rhombohedral Li₂PbSnCl₆ [R3, no. 146] by HSE06 hybrid DFT → theoretical energy band gap 4.4 eV
rhombohedral NiRhF₆ [R3̄, no. 148], +2.4% (0001) biaxial strain, out-of-plane dimension fixed by r2SCAN meta-GGA → min. optical phonon freq. at Γ (imag. as negative) 131.7 1/cm
orthorhombic Ti₄PN₂ [Cmcm, no. 63] by r2SCAN meta-GGA → real part of the relative permittivity at 633 nm -4.4, imaginary part of the dielectric constant at a wavelength of 633 nm 23
rhombohedral LiUO₃ [R3c, no. 161] by r²SCAN+U → average on-site force constant of Li 61 N/m, average on-site force constant of U 458 N/m, average on-site force constant of O 146 N/m